1. tetragonal In4Au in P4/mcc, no. 124: r2SCAN+rVV10 conventional cell volume 244.2 Å³, number of atoms in the cell 10
2. RbPS2 in Cc: optPBE-vdW cell volume 488.6 Å³, number of formula units Z 4
3. orthorhombic tin monoxide in Pnma, no. 62: DFT (LDA) (remark: doubtful: it relaxed to a cell whose proportions differ from the given one's by over 8%) unit cell volume 133.8 Å³, number of formula units Z 4, volume per atom 16.73 Å³
4. monoclinic Mo3Ti4 in Cm, no. 8: DFT-r2SCAN volume of the conventional unit cell (14 atoms) 226.2 Å³